Q: What does DFT-r2SCAN give for orthorhombic MgAlON (Pca21)?
A: The rms displacement at 298 K (Mg, a) is 0.069 Å, the rms displacement at 298 K (Mg, b) is 0.068 Å, the rms displacement at 298 K (Mg, c) is 0.075 Å, the rms displacement at 298 K (Al, a) is 0.058 Å, the rms displacement at 298 K (Al, b) is 0.060 Å and the rms displacement at 298 K (Al, c) is 0.060 Å.

Task: estimate the DFT-r2SCAN result for trigonal LaRhIrO6 (P-31c).
Answer: distance to the next valence band of its spin 0.02 eV

Q: What does DFT-r2SCAN give for TiCoPd (C2/m)?
A: The plasma frequency is 2.31 eV, the rms Fermi velocity is 2.04 ×10⁵ m/s, the resistivity times mean free path is 21.2 ×10⁻¹⁶ Ω m², the lowest plasma frequency is 2.06 eV, the highest plasma frequency is 2.52 eV and the resistivity times mean free path along best axis is 18.1 ×10⁻¹⁶ Ω m².

Task: estimate the vdW-DF-cx result for Ti2TaIr (P42/mmc).
Answer: density of states within about 0.2 eV of the Fermi level 1.053 states/eV per atom

Task: estimate the DFT-r2SCAN result for tetragonal MoCr2Ge (P42/mmc).
Answer: plasma frequency 3.74 eV, rms Fermi velocity 3.50 ×10⁵ m/s, resistivity times mean free path 13.6 ×10⁻¹⁶ Ω m², lowest plasma frequency 3.09 eV, highest plasma frequency 4.77 eV and resistivity times mean free path along best axis 9.43 ×10⁻¹⁶ Ω m²

Q: What does DFT-r2SCAN give for tetragonal CrNi14Al (P4/mmm)?
A: The energy of formation is -0.09 eV/atom.

Q: What does a dielectric-dependent hybrid + spin-orbit coupling give for β-Ga2O3/β-Al1.5In0.5O3 grown on β-Al0.75In0.5Ga0.75O3(010) (remark: this method failed a lab check: barrier for holes)?
A: The hole barrier from the first layer into the second is 0.264 eV.

Task: estimate the r²SCAN with HSE06 band edges result for a hydrogen interstitial defect in orthorhombic AIS (Pna21) (in the growth that favours it most).
Answer: formation energy with Fermi level at valence band top (charge +1) 0.18 eV, formation energy with Fermi level at valence band top (charge 0) 1.76 eV and formation energy with Fermi level at valence band top (charge -1) 3.45 eV

Task: estimate the G₀W₀@r²SCAN, with spin-orbit coupling where it matters, at 300 K result for Cs2Pd3PtSe6 (R-3m) (start: r²SCAN, carriers: electrons).
Answer: density-of-states mass of the electrons by G0W0 2.22 mₑ

Q: What does DFT-r2SCAN give for orthorhombic HfZrZnN (Cmcm)?
A: The shear modulus is 97.5 GPa, the Young's modulus is 242 GPa, the Poisson ratio is 0.24, the density is 9.47 g/cm³, the hydrostatic bulk modulus is 154 GPa and the universal anisotropy index is 0.19.

Q: What does r²SCAN+rVV10 with HSE06 band edges give for Ir(100)/SnF3(100) (remark: this method failed a lab check: a barrier's change between two metals on one substrate)?
A: The electron barrier is 2.88 eV and the hole barrier is 1.10 eV.

Task: estimate the r²SCAN+rVV10 result for the Dy(0001)/In4Sn3O12(01-1) interface.
Answer: shortest distance across 2.13 Å and interface dipole -1.56 eV